Computed values

r2SCAN+rVV10 run on Pnma Ru2Si(001)/R-3 CaSnO3(01-12) interface, fit 2 (remark: this method failed a lab check: work of separation) finished: work of separation = 1.71 J/m^2
r2SCAN+rVV10 run on Fm-3m Mg2Ge(111)/F-43m GaAs(111)B interface, fit 2 finished: work of separation = 1.16 J/m^2, shortest interatomic distance across the interface = 2.60 angstrom, interface dipole barrier = -1.78 eV
r2SCAN+rVV10 run on R-3m LaSb5O12(10-14) on R-3 BaSnF6(01-12) finished: work of separation = 0.579 J/m^2, shortest interatomic distance across the interface = 2.32 angstrom, interface dipole barrier = 0.149 eV
r2SCAN+rVV10 run on Fm-3m NaF(100)/Pnnm FeSe2(010) interface finished: work of separation = 0.219 J/m^2, shortest interatomic distance across the interface = 3.04 angstrom, interface dipole barrier = -0.261 eV
r2SCAN+rVV10 run on Fm-3m Au(111)/Fm-3m SrS(100) interface (remark: this method failed a lab check: work of separation) finished: work of separation = 0.878 J/m^2
r2SCAN+rVV10 run on P6/mmm YbSi2(11-20)/P63/mmc Ta2AlC(0001) interface finished: work of separation = 3.58 J/m^2, shortest interatomic distance across the interface = 2.51 angstrom, contact potential difference = -1.16 eV
r2SCAN+rVV10 run on P63/mmc MgMoN2(0001)/Pnna BiNbO4(010) interface finished: work of separation = 2.85 J/m^2, shortest interatomic distance across the interface = 1.97 angstrom, interface dipole barrier = 0.871 eV
r2SCAN+rVV10 run on stack of two NbSe2Cl2 monolayers (remark: this method failed a lab check: work of separation) finished: work of separation = 0.233 J/m^2
r2SCAN+rVV10 run on Fm-3m Ag(111)/P4/mbm Nb3B2(110) interface finished: work of separation = 2.87 J/m^2, shortest interatomic distance across the interface = 2.68 angstrom, contact potential difference = -0.302 eV
r2SCAN+rVV10 run on F-43m ScNiSb(110)/I-42d ZnSnAs2(110) interface finished: work of separation = 2.11 J/m^2, shortest interatomic distance across the interface = 2.38 angstrom, interface dipole barrier = -0.31 eV
r2SCAN+rVV10 run on P63/mmc BN(0001)/F-43m BeS(111)A interface, fit 2 finished: work of separation = 0.353 J/m^2, shortest interatomic distance across the interface = 3.37 angstrom, interface dipole barrier = -0.187 eV
r2SCAN+rVV10 run on Fm-3m ErSb(100) on Pnnm In4Se3(010) (remark: this method failed a lab check: work of separation) finished: work of separation = 0.34 J/m^2
r2SCAN+rVV10 run on P4/nmm NdOBr(001)/Pm-3m SrZrO3(100) interface finished: work of separation = 0.463 J/m^2, shortest interatomic distance across the interface = 3.10 angstrom, interface dipole barrier = 0.418 eV
r2SCAN+rVV10 run on R-3c LaAlO3(10-14)/R-3m Sr3V2O8(01-12) interface finished: work of separation = 1.54 J/m^2, shortest interatomic distance across the interface = 2.08 angstrom, interface dipole barrier = 0.641 eV
r2SCAN+rVV10 run on Fd-3m ZnAl2S4(111)/P63/mmc Zr2N2S(0001) interface finished: work of separation = 1.52 J/m^2, shortest interatomic distance across the interface = 2.01 angstrom, interface dipole barrier = -0.0312 eV
r2SCAN+rVV10 run on Li(110)–TiSi2(010) (C49 type) interface (remark: this method failed its lab check) finished: work of separation = 1.79 J/m^2, adhesion work (no more than twice the surface energy of the metal) = 1.10 J/m^2, contact angle = 0 °
r2SCAN+rVV10 run on Fm-3m Al(111)/P63/mmc Pt2Si3(0001) interface, fit 3 finished: work of separation = 2.62 J/m^2, shortest interatomic distance across the interface = 2.45 angstrom, contact potential difference = -0.228 eV
r2SCAN+rVV10 run on Ni(001) on LiNbO3(11−20) (lithium niobate structure) (remark: this method failed a lab check: a work of adhesion's change between two substrates) finished: work of separation = 1.71 J/m^2, adhesion work (no more than twice the surface energy of the metal) = 1.71 J/m^2, contact angle = 114 °
r2SCAN+rVV10 run on Fm-3m Ac(110)/I-42d ZnSiAs2(110) interface (remark: this method failed a lab check: work of separation) finished: work of separation = 1.90 J/m^2
r2SCAN+rVV10 run on Ag(111)–In2O3(0001) (corundum type) interface (remark: this method failed a lab check: a work of adhesion's change between two substrates) finished: work of separation = 1.18 J/m^2, adhesion work (no more than twice the surface energy of the metal) = 1.18 J/m^2, contact angle = 93 °
r2SCAN+rVV10 run on Pm-3m CoAl(110)/Pnma Bi2S3(100) interface (remark: this method failed a lab check: work of separation) finished: work of separation = 1.25 J/m^2
r2SCAN+rVV10 run on Pnma Ir2Si(100) on Pm-3m YZn(100) finished: work of separation = 4.84 J/m^2, shortest interatomic distance across the interface = 2.69 angstrom, contact potential difference = 1.42 eV
r2SCAN+rVV10 run on Pm-3n V3Sn(100)/I41/amd Mo2N(001) interface finished: work of separation = 3.74 J/m^2, shortest interatomic distance across the interface = 1.92 angstrom, contact potential difference = -0.125 eV
r2SCAN+rVV10 run on Nb(110)–Ta-terminated ε-Fe2N-structured Ta2N(10−11) interface finished: work of separation = 4.55 J/m^2, adhesion work (no more than twice the surface energy of the metal) = 4.55 J/m^2, contact angle = 33.1 °, interfacial separation = 1.56 angstrom